InAl3As3Sb (P3m1) by DFT-PBEsol → unit-cell volume 205.2 Å³, number of formula units Z 1
lithium metathioborate (#122) by DFT (r2SCAN) → unit-cell volume 236.2 Å³, number of atoms in the cell 16
CdPb4Se5 (#139) by optPBE-vdW → unit-cell volume 587.2 Å³, number of formula units Z 2, volume per atom 29.36 Å³
TlAgS (Pnma) by HSE06+D3 → unit-cell volume 256.9 Å³, number of atoms in the cell 12